DFT results

We ran r2SCAN+rVV10 on CoAl(110)/orthorhombic perovskite-type CaZrO3(001) (remark: this method failed a lab check: a work of adhesion's change between two substrates) and found that its work of separation W_sep is 1.50 J/m^2, its adhesion work (no more than twice the surface energy of the metal) is 1.50 J/m^2 and its contact angle is 116 °.

When P6/mmm CoSn(10-10) on P-3m1 Ge2As2Te5(0001) is calculated with r2SCAN+rVV10 (remark: this method failed a lab check: work of separation), the work of separation W_sep is 1.07 J/m^2.

When P6422 TaSi2(0001) on I222 Ag2BaSnSe4(010) is calculated with r2SCAN+rVV10 (remark: this method failed a lab check: work of separation), the work of separation W_sep is 1.27 J/m^2.

We ran r2SCAN+rVV10 on P63/mmc CrSb(10-10) on Pm-3m FeCo(110) and found that its work of separation W_sep is 2.73 J/m^2, its smallest cross-interface atomic separation is 2.51 Å and its ΔΦ (film relative to the substrate) is 0.06 eV.

We ran r2SCAN+rVV10 on L12 NbIr3(110) on top of zinc-blende BeTe(110) (remark: this method failed a lab check: work of separation) and found that its work of separation W_sep is 2.65 J/m^2.

We ran r2SCAN+rVV10 on Fm-3m Fe3Al(111) on R-3m Ge4As2Te7(0001) (remark: this method failed a lab check: work of separation) and found that its work of separation W_sep is 1.91 J/m^2.

We ran r2SCAN+rVV10 on α-Pt2Si(101) on top of monoclinic PbTi3O7(100) (remark: this method failed a lab check: work of separation) and found that its work of separation W_sep is 0.67 J/m^2.

We ran r2SCAN+rVV10 on In(101)/orthorhombic perovskite-type YAlO3(001) (remark: this method failed a lab check: a work of adhesion's change between two substrates) and found that its work of separation W_sep is 0.72 J/m^2, its adhesion work (no more than twice the surface energy of the metal) is 0.72 J/m^2 and its contact angle is 67 °.

When tetragonal YPO4(100) on top of zircon-type TbVO4(100) is calculated with r2SCAN+rVV10, the work of separation W_sep is 1.81 J/m^2, the smallest cross-interface atomic separation is 2.24 Å and the interface dipole (ID) is 0.0466 eV.

We ran r2SCAN+rVV10 on cubic K2O(111) on top of cubic Na2S(111) and found that its work of separation W_sep is 0.777 J/m^2, its smallest cross-interface atomic separation is 2.29 Å and its interface dipole (ID) is -0.556 eV.

When bcc Li(111) on top of hexagonal SrAg5(0001) is calculated with r2SCAN+rVV10, the work of separation W_sep is 1.64 J/m^2, the smallest cross-interface atomic separation is 2.56 Å and the ΔΦ (film relative to the substrate) is -1.26 eV.

When Pm-3m FeRh(110) on Fd-3m MgAl2O4(110) is calculated with r2SCAN+rVV10 (remark: this method failed a lab check: work of separation), the work of separation W_sep is 1.49 J/m^2.

We ran r2SCAN+rVV10 on hexagonal YCu5(10-10) on top of tetragonal Zr2Ni(101) and found that its work of separation W_sep is 3.41 J/m^2, its smallest cross-interface atomic separation is 2.46 Å and its ΔΦ (film relative to the substrate) is 0.769 eV.

We ran r2SCAN+rVV10 on bcc Cs(110) on top of hexagonal Ru(10-11) and found that its work of separation W_sep is 1.16 J/m^2, its smallest cross-interface atomic separation is 3.24 Å and its ΔΦ (film relative to the substrate) is -2.87 eV.

We ran r2SCAN+rVV10 on P63/mmc Mg(10-10) on Pm-3m TiTc(100), fit 4 and found that its work of separation W_sep is 3.45 J/m^2, its smallest cross-interface atomic separation is 2.74 Å and its ΔΦ (film relative to the substrate) is -0.517 eV.

We ran r2SCAN+rVV10 on tetragonal LaOF(001) on top of stannite Cu2CdSnTe4(001) and found that its work of separation W_sep is 0.43 J/m^2, its smallest cross-interface atomic separation is 2.13 Å and its interface dipole (ID) is -0.37 eV.

When I41/amd Sn(101) on I41md TaP(101) is calculated with r2SCAN+rVV10, the work of separation W_sep is 1.98 J/m^2, the smallest cross-interface atomic separation is 2.64 Å and the ΔΦ (film relative to the substrate) is -0.634 eV.

We ran r2SCAN+rVV10 on orthorhombic CaTiO3(010) on top of β-NaN3(01-12) and found that its work of separation W_sep is 0.751 J/m^2, its smallest cross-interface atomic separation is 2.27 Å and its interface dipole (ID) is 1.37 eV.

We ran r2SCAN+rVV10 on tetragonal MnIr(110) on top of 4H-CdBr2(0001) [4H polytype] (remark: this method failed a lab check: work of separation) and found that its work of separation W_sep is 0.419 J/m^2.

We ran r2SCAN+rVV10 on Fm-3m ZrN(100) on Fm-3m NaF(100) (remark: this method failed a lab check: work of separation) and found that its work of separation W_sep is 1.37 J/m^2.

When orthorhombic CuTe(001) on top of orthorhombic Ru4Si3(001) is calculated with r2SCAN+rVV10, the work of separation W_sep is 1.28 J/m^2, the smallest cross-interface atomic separation is 2.61 Å and the ΔΦ (film relative to the substrate) is -0.03 eV.

We ran r2SCAN+rVV10 on tetragonal TaAs(101) on top of zircon-type YVO4(100) (remark: this method failed a lab check: work of separation) and found that its work of separation W_sep is 1.35 J/m^2.

When hexagonal PtSn(10-10) on top of fcc Cu(100), lattice match 3 is calculated with r2SCAN+rVV10, the work of separation W_sep is 2.08 J/m^2, the smallest cross-interface atomic separation is 2.39 Å and the ΔΦ (film relative to the substrate) is -0.0801 eV.

When cubic CdS(110) on top of cubic Ho2O3(110) is calculated with r2SCAN+rVV10, the work of separation W_sep is 0.762 J/m^2, the smallest cross-interface atomic separation is 2.23 Å and the interface dipole (ID) is 1.64 eV.